First-principles data

| crystal | symmetry | functional | remark | result |
|---|---|---|---|---|
| nickel chromium telluride NiCrTe4 | P2/m, no. 10 | r²SCAN+rVV10 | - | net magnetic moment 0.00 μB/formula unit |
| nickel boride NiB | Pnma, no. 62 | r2SCAN | - | total spin moment per formula unit 0.00 μB |
| Tb-Ni-Sn compound TbNi2Sn | Fm-3m, no. 225 | r2SCAN | 4f moments left out | magnetic moment 0.00 μB/formula unit |
| Mn-Rh-Pd-Ga compound MnRhPdGa | F-43m, no. 216 | r2SCAN | another spin order may be lower | magnetic moment per formula unit 4.73 μB |
| calcium titanium ruthenium oxide Ca2TiRuO6 | Pmm2, no. 25 | revTPSS | doubtful; another spin order may be lower | magnetic moment 0.72 μB/formula unit |
| yttrium nickel germanide YNiGe2 | Immm, no. 71 | r2SCAN | - | magnetic moment per formula unit 0.00 μB |
| CdTe3 | Im-3m | r²SCAN+rVV10 | - | magnetic moment per formula unit 0.00 μB |
| A15 V3Rh | - | PBE | - | total magnetic moment 0.00 μB per formula unit |
| Co-Ni-Ga compound Co2NiGa | P4/mmm, no. 123 | PBEsol | other calculations of this phase find no net moment | net moment 2.93 μB per formula unit |
| nickel hafnium nitride NiHf2N2 | I4/mmm, no. 139 | r2SCAN | - | magnetic moment 0.00 μB/formula unit |
| manganese chromium cobalt germanide MnCr2Co6Ge3 | C2/m, no. 12 | r2SCAN | another spin order may be lower | net magnetic moment 13.00 μB per formula unit |
| Pb2MgTeO6 | C2/m | r2SCAN | - | net moment 0.00 μB/formula unit |